First-principles data

| Formula | Space group | Theory | Result |
|---|---|---|---|
| Ir₂HgGa | Fm3̄m | PET-OMAD-S (machine-learned potential) | cell volume V 244.9 Å³; number of atoms in the cell 16 |
| LaCo2Zn5 | Immm | r2SCAN+rVV10 | conventional cell volume 252.4 Å³; number of formula units Z 2 |
| Cs₂K₂BeSb₂ | R3̄m | PBEsol | unit-cell volume (hexagonal axes, Z = 3) 931.6 Å³ |
| AuScO₂ | P3m1 | PBE+D3(BJ) | volume of the conventional unit cell 61.10 Å³; number of atoms in the cell 4 |
| InGa₅Sb₃As₃ | Pmm2 | r2SCAN | unit cell volume 320.2 Å³; number of formula units Z 1 |
| ScNaV₂O₇ | C2 | PBEsol | unit cell volume (Z = 2) 298.5 Å³ |
| ZrMoN₂ | P3̄m1 | PET-OMAD-S (machine-learned potential) | cell volume V 43.33 Å³; number of atoms in the cell 4; volume per atom 10.83 Å³ |
| Ni3Te4 | Fd-3m | PBE | unit cell volume 1236 Å³; number of atoms in the cell 56; volume per atom 22.08 Å³ |
| Pb2SSe | P4/nmm | LDA | unit cell volume 206.1 Å³; number of formula units Z 2; volume per atom 25.76 Å³ |
| Ta₅Nb₃Mn₄In₄ | I4mm | r2SCAN | cell volume V (32 atoms) 543.1 Å³ |
| cubic Laves phase TaBe₂ | - | r2SCAN | unit cell volume (24 atoms) 275.8 Å³; volume per atom 11.49 Å³ |
| ScO | P6₃/mmc | PBEsol | unit cell volume (4 atoms) 43.26 Å³ |
| Cd2Nb2O7 | Fd-3m | r2SCAN | volume of the unit cell (88 atoms) 1121 Å³ |
| cubic PbTiO₃ | Pm3̄m | optB88-vdW | unit cell volume 62.90 Å³; number of atoms in the cell 5 |
| wolframite-type ScTaO4 | P2/c | r2SCAN | unit-cell volume 139.7 Å³; number of formula units Z 2 |
| Ru5Cu | P-62m | r2SCAN | unit-cell volume (6 atoms) 79.30 Å³; volume per atom 13.22 Å³ |